DFT results

ordered Hf$_{0.5}$Ti$_{0.5}$B$_{2}$ (space group P6/mmm); r²SCAN; electrical resistivity along the a axis at 300 K: 5.3 uOhm cm; resistivity parallel to c at 300 K: 7.7 uOhm cm
InCo$_{2}$Sm (space group Pmma); PBEsol; electrical resistivity along the a axis at 300 K: 160 uOhm cm; resistivity parallel to c at 300 K: 280 uOhm cm
Mo$_{5}$Nb (space group Cmmm); r²SCAN; electrical resistivity along the a axis at 300 K: 5.4 uOhm cm; 300 K resistivity in the b direction: 5.9 uOhm cm; resistivity parallel to c at 300 K: 5.8 uOhm cm
NiGdGe$_{2}$ (space group Cmcm); PBEsol; electrical resistivity along the a axis at 300 K: 22 uOhm cm; 300 K resistivity in the b direction: 53 uOhm cm; resistivity parallel to c at 300 K: 23 uOhm cm
ScTe$_{2}$ (space group Immm); r²SCAN; electrical resistivity along the a axis at 300 K: 100 uOhm cm; 300 K resistivity in the b direction: 16 uOhm cm; resistivity parallel to c at 300 K: 550 uOhm cm
MnPd4Au3 (space group I4/mmm); PBEsol; electrical resistivity along the a axis at 300 K: 4.0 uOhm cm; resistivity parallel to c at 300 K: 4.2 uOhm cm
La2MgCu2 (space group P4/mbm); r²SCAN; electrical resistivity along the a axis at 300 K: 81 uOhm cm; resistivity parallel to c at 300 K: 76 uOhm cm
RhLaGe$_{3}$ (space group I4mm); r²SCAN; electrical resistivity along the a axis at 300 K: 26 uOhm cm; resistivity parallel to c at 300 K: 23 uOhm cm
InMg$_{5}$Y$_{6}$ (space group Cmmm); r²SCAN; electrical resistivity along the a axis at 300 K: 40 uOhm cm; 300 K resistivity in the b direction: 51 uOhm cm; resistivity parallel to c at 300 K: 56 uOhm cm
AgPrSb$_{2}$ (space group P4/nmm); r²SCAN; electrical resistivity along the a axis at 300 K: 17 uOhm cm; resistivity parallel to c at 300 K: 170 uOhm cm
Ni$_{16}$La$_{7}$ (space group I$\bar{4}$2m); r²SCAN; electrical resistivity along the a axis at 300 K: 160 uOhm cm; resistivity parallel to c at 300 K: 170 uOhm cm